Calculated properties

PBEsol gives CaInBr6 [Fm-3m, cubic] a unit cell volume of 1319 Å³, a number of formula units Z of 4 and a volume per atom of 41.20 Å³.
r2SCAN gives Mo2BSi [P63/mmc, hexagonal] a cell volume (8 atoms) of 104.3 Å³ and a volume per atom of 13.04 Å³.
r2SCAN+D3 predicts that MgV3O6 [P21, monoclinic] has a volume of the conventional unit cell of 195.8 Å³ and a number of atoms in the cell of 20.
r2SCAN predicts that Ta2FeH2 [I4/mmm, tetragonal] has a unit cell volume of 105.0 Å³ and a number of atoms in the cell of 10.
r2SCAN predicts that ScMgPd2 [Fm-3m, cubic] has a volume of the unit cell of 269.8 Å³, a number of formula units Z of 4 and a volume per atom of 16.86 Å³.
r2SCAN gives Hf4GeSb7 [Pm] a volume of the conventional unit cell of 277.1 Å³ and a number of atoms in the cell of 12.
PBE gives BeCN2 [I-4m2, tetragonal] a unit cell volume of 77.28 Å³ and a number of formula units Z of 2.
HSE06 predicts that In6AlP6Sb [R3m] has a cell volume (hexagonal axes) of 1096 Å³, a number of formula units Z of 3 and a volume per atom of 26.09 Å³.
r2SCAN+rVV10 gives CaZn4Se5 [I-4m2, tetragonal] a conventional cell volume (20 atoms) of 490.6 Å³.
r2SCAN+D3(BJ) predicts that AuGaP2Se6 [P-31c, trigonal] has a unit cell volume (20 atoms) of 465.8 Å³.
r2SCAN predicts that YRhPtSnSi [P4/nmm, tetragonal] has a unit cell volume of 186.8 Å³ and a number of formula units Z of 2.
r2SCAN+rVV10 gives BiAl2Se4 [P4/nnc] a unit cell volume (Z = 4) of 756.0 Å³ and a volume per atom of 27.00 Å³.
BEEF-vdW predicts that FeB-type YPt has a cell volume V (8 atoms) of 181.0 Å³ and a volume per atom of 22.63 Å³.
r2SCAN gives Mn2BeAl [Fm-3m, cubic] a conventional cell volume of 198.6 Å³ and a number of atoms in the cell of 16.
PBEsol gives TiNbAl [P63/mmc, hexagonal] a unit-cell volume of 97.84 Å³, a number of atoms in the cell of 6 and a volume per atom of 16.31 Å³.
r2SCAN+D4 gives Li3Au [Fm-3m, cubic] a conventional cell volume of 239.6 Å³, a number of atoms in the cell of 16 and a volume per atom of 14.97 Å³.